First-principles data

tetragonal In2CdGeN4 (space group I-4)
functional: r²SCAN+rVV10
G: 62 GPa
Young's modulus (Y): 164 GPa

Ba3LaMg4 (space group P4/mmm)
functional: r2SCAN
G: 12.9 GPa
Young's modulus (Y): 31.7 GPa
Poisson's ratio ν: 0.23
ρ: 3.44 g cm⁻³
bulk modulus: 19.5 GPa

monoclinic Cr3Cs2Te4 (space group C2/c)
functional: r2SCAN
G: 7 GPa
Young's modulus (Y): 18 GPa

rhombohedral ZnFe8Nb3 (space group R3m)
functional: r2SCAN
G: 91.3 GPa
Young's modulus (Y): 229 GPa
Poisson's ratio ν: 0.26
ρ: 8.23 g cm⁻³
bulk modulus: 157 GPa
universal anisotropy index A^U: 0.23

orthorhombic AlCo3Fe2 (space group Cmmm)
functional: r2SCAN
G: 122 GPa
Young's modulus (Y): 306 GPa
Poisson's ratio ν: 0.25
ρ: 7.64 g cm⁻³
bulk modulus: 205 GPa
universal anisotropy index A^U: 0.50

AlCr2C MAX phase (space group P6_3/mmc)
functional: r2SCAN
G: 134 GPa
Young's modulus (Y): 317 GPa
experiment: shear modulus = 116 GPa (211 MAX phase), Young's modulus = 278 GPa (polycrystal, 298 K, hot-pressed at 1400 C for 1 h)

Th5GeSb4 (space group I4/m)
functional: r²SCAN+rVV10
G: 40 GPa
Young's modulus (Y): 105 GPa

rhombohedral PtPd8Ca3 (space group R-3m)
functional: r2SCAN
G: 44.8 GPa
Young's modulus (Y): 120 GPa
Poisson's ratio ν: 0.34
ρ: 8.84 g cm⁻³
bulk modulus: 122 GPa
universal anisotropy index A^U: 0.29

tetragonal PuGe2 (space group I4_1/amd)
functional: r2SCAN
G: 30.8 GPa
Young's modulus (Y): 80.2 GPa
Poisson's ratio ν: 0.30
ρ: 9.86 g cm⁻³
bulk modulus: 66.7 GPa
universal anisotropy index A^U: 0.57
experiment: density = 10.98 g/cm³ (ThSi2 type, Ge-rich, X-ray density)

hexagonal Ga3Zr5S (space group P6_3/mcm)
functional: r2SCAN
G: 79.2 GPa
Young's modulus (Y): 196 GPa
Poisson's ratio ν: 0.24
ρ: 6.68 g cm⁻³
bulk modulus: 123 GPa
universal anisotropy index A^U: 0.03

tetragonal CoYC (space group P4_2/mmc)
functional: PBEsol
G: 64 GPa
Young's modulus (Y): 168 GPa

Y5Rh2Bi (space group I4/mcm)
functional: r2SCAN
G: 18.4 GPa
Young's modulus (Y): 50.2 GPa
Poisson's ratio ν: 0.36
ρ: 6.89 g cm⁻³
bulk modulus: 57.8 GPa
universal anisotropy index A^U: 0.77

triclinic CaAs2P (space group P-1)
functional: r2SCAN
G: 30 GPa
Young's modulus (Y): 74 GPa

orthorhombic GaAu3La2 (space group Pmm2)
functional: r2SCAN
G: 25.4 GPa
Young's modulus (Y): 69.0 GPa
Poisson's ratio ν: 0.36
ρ: 10.9 g cm⁻³
bulk modulus: 74.7 GPa
universal anisotropy index A^U: 0.47

monoclinic FeY3Se (space group P2_1/m)
functional: r2SCAN
G: 28.4 GPa
Young's modulus (Y): 72.5 GPa
Poisson's ratio ν: 0.28
ρ: 5.33 g cm⁻³
bulk modulus: 51.5 GPa
universal anisotropy index A^U: 1.3

Ca3Ti2O7 (space group Cmc21)
functional: PBEsol
G: 75 GPa
Young's modulus (Y): 194 GPa

orthorhombic AgKCO3 (space group Ibca)
functional: r2SCAN
G: 17.3 GPa
Young's modulus (Y): 45.3 GPa
Poisson's ratio ν: 0.31
ρ: 4.00 g cm⁻³
bulk modulus: 36.4 GPa
universal anisotropy index A^U: 1.8
experiment: AgKCO3 (phase not stated): density = 3.769 g/cm³

tetragonal Pd2CaSiP (space group I4mm)
functional: r2SCAN
G: 46.8 GPa
Young's modulus (Y): 124 GPa
Poisson's ratio ν: 0.33
ρ: 6.13 g cm⁻³
bulk modulus: 120 GPa
universal anisotropy index A^U: 0.59

trigonal Cu2RhSc3 (space group P-3m1)
functional: r2SCAN
G: 42.3 GPa
Young's modulus (Y): 113 GPa
Poisson's ratio ν: 0.33
ρ: 6.00 g cm⁻³
bulk modulus: 111 GPa
universal anisotropy index A^U: 0.15

tetragonal CrNaK2O4 (space group I-4)
functional: r²SCAN+U
G: 10.3 GPa
Young's modulus (Y): 28.4 GPa
Poisson's ratio ν: 0.38
ρ: 2.76 g cm⁻³
bulk modulus: 38.6 GPa
universal anisotropy index A^U: 15

TaNb3Mo4 (space group Pmmm)
functional: r2SCAN
G: 78.7 GPa
Young's modulus (Y): 212 GPa
Poisson's ratio ν: 0.35
ρ: 10.5 g cm⁻³
bulk modulus: 231 GPa
universal anisotropy index A^U: 0.71

triclinic YAsS4 (space group P-1)
functional: r²SCAN+rVV10
G: 13 GPa
Young's modulus (Y): 32 GPa

hexagonal Ir3GdB2 (space group P6/mmm)
functional: r2SCAN
G: 142 GPa
Young's modulus (Y): 362 GPa

NdMn12 (space group I-4m2)
functional: r2SCAN
G: 57.6 GPa
Young's modulus (Y): 133 GPa
Poisson's ratio ν: 0.16
ρ: 6.27 g cm⁻³
bulk modulus: 64.9 GPa
universal anisotropy index A^U: 0.35